DFT results

According to r2SCAN+U, F6MoNaTl2 (space group #225) has a vibrational contribution to the entropy at 50 K of 79 J/(mol K), a vibrational contribution to the entropy at 100 K of 165 J/(mol K), a vibrational contribution to the entropy at 200 K of 289 J/(mol K), a vibrational contribution to the entropy at 298 K of 375 J/(mol K), a vibrational contribution to the entropy at 600 K of 539 J/(mol K) and a vibrational contribution to the entropy at 1000 K of 664 J/(mol K).